{"formula": "Mg3Ti2AlB12", "sg": "P6mm", "case": "spin-orbit: if heavy", "xc": "r²SCAN with the coupling to phonons", "r2SCAN electronic specific heat coefficient γ, including any spin-orbit correction [mJ/(mol K²)]": 6.79}
{"formula": "V6CoAl", "sg": "Pm-3", "case": "spin-orbit: if heavy", "xc": "r²SCAN with the coupling to phonons", "r2SCAN electronic specific heat coefficient γ, including any spin-orbit correction [mJ/(mol K²)]": 41.49}
{"formula": "Ti2VC3", "sg": "P-3m1", "case": "spin-orbit: if heavy", "xc": "r²SCAN with the coupling to phonons", "r2SCAN electronic specific heat coefficient γ, including any spin-orbit correction [mJ/(mol K²)]": 7.42}
{"formula": "Th5As4Se", "sg": "Immm", "xc": "Eliashberg theory (on r²SCAN's linear response, with PBEsol's spin-orbit correction)", "r2SCAN electronic specific heat coefficient γ, including any spin-orbit correction [mJ/(mol K²)]": 18.52, "anisotropic Eliashberg Tc (r2SCAN, with any spin-orbit correction) [K]": 0.0, "electron-phonon coupling constant": 0.37, "isotropic Eliashberg Tc [K]": 0.0, "r2SCAN λ⟨ω²⟩ with spin-orbit correction where applied [meV²]": 63, "α²F-weighted log-average phonon energy from r2SCAN, including any correction for SOC [meV]": 11.0}
{"formula": "Zr2Ta2C3", "sg": "C2/m", "xc": "Eliashberg theory (on r²SCAN's linear response, with PBEsol's spin-orbit correction)", "r2SCAN electronic specific heat coefficient γ, including any spin-orbit correction [mJ/(mol K²)]": 6.48, "anisotropic Eliashberg Tc (r2SCAN, with any spin-orbit correction) [K]": 0.0, "electron-phonon coupling constant": 0.34, "isotropic Eliashberg Tc [K]": 0.0, "r2SCAN λ⟨ω²⟩ with spin-orbit correction where applied [meV²]": 708, "α²F-weighted log-average phonon energy from r2SCAN, including any correction for SOC [meV]": 30.5}
{"formula": "Mg2NbB6", "sg": "P6/mmm", "case": "spin-orbit: if heavy", "xc": "r²SCAN with the coupling to phonons", "r2SCAN electronic specific heat coefficient γ, including any spin-orbit correction [mJ/(mol K²)]": 4.33}
{"formula": "B2 ZrRu", "sg": "Pm-3m", "xc": "r²SCAN with the coupling to phonons", "r2SCAN electronic specific heat coefficient γ, including any spin-orbit correction [mJ/(mol K²)]": 1.30}